DFT results

Formula; Symmetry; Theory; Volume of the conventional unit cell (hexagonal axes, 15 atoms) [Å³]
YAlO3; R3m; PBE; 157.3